First-principles data

## NiP₄Ru (No. 4)
DFT-r2SCAN results
high-frequency dielectric constant ε∞: 28.72
lowest optical phonon frequency: 140 cm-1
top of the phonon spectrum at Γ with the LO–TO correction applied: 495 cm-1
highest principal index of refraction: 5.57
average Born effective charge of Ni: -3.15 e

## Li4SnS4 (Pnma)
DFT-r2SCAN results
crystallographic density Dx: 2.56 g/cm3
signed distance to the hull of all other phases (positive above): -4 meV/atom
cohesive energy of the solid: 3.59 eV per atom
experiment: density = 2.6 g/cm³ (orthorhombic, 100 K, X-ray density)

## RbCaBi (P4/nmm)
r²SCAN+rVV10 results
crystallographic density Dx: 4.40 g/cm3
cohesive energy of the solid: 2.75 eV per atom

## CaP₂PbSe₆ (No. 4)
DFT-HSE06 results
theoretical Eg^dir: 2.88 eV

## AsB₂GaO₆ (No. 5)
DFT-r2SCAN results
modulus of elasticity in shear: 22 GPa
Young's modulus E: 54 GPa

## Al₅RuTi₂ (No. 123)
DFT-r2SCAN results
crystallographic density Dx: 4.518 g/cm3
average distance from each atom to its closest neighbor: 2.717 Å
lattice constant a: 3.842 Å
cell length c: 8.257 Å
average distance from the Ti site to its 12 nearest neighbors: 2.786 Å

## RaSrHf2O6 (Pmma)
DFT-r2SCAN results
remark: without LO-TO splitting
top zone-centre optical mode: 822 cm-1

## magnesium-doped GaAs with a dopant concentration of 10^16.4 cm⁻³, annealed at 400 °C after growth at 600 °C, an anion share of 0.2 and a hydrogen partial pressure of 10^−1 bar
r²SCAN results
log10 of the p-type carrier density in 1/cm³: 16.40
supersaturation expressed as a chemical potential difference: -0.590 eV

## Al₂AsGaP₂ (No. 156), ε_biax = +2% in the (0001) plane
GFN1-xTB (tight binding) results
total energy per atom referenced to zero strain: 7.123 meV/atom
average of the two in-plane principal stresses (tension taken as positive): 2.596 GPa

## FeVS2Te2 (Cm), sheet, 2 layers
PBE+D3(BJ) results
energy of cleavage: 0.71 J m⁻²

## CdNaPb₂ (No. 123)
DFT-r2SCAN results
crystallographic density Dx: 8.49 g/cm3
signed distance to the hull of all other phases (positive above): 39 meV/atom
cohesive energy of the solid: 2.06 eV per atom
electronic density of states at the Fermi level N(EF): 0.41 per eV per atom

## AgO₂Y (No. 166)
DFT-r2SCAN results
magnetic moment per atom: 0.00 μB/atom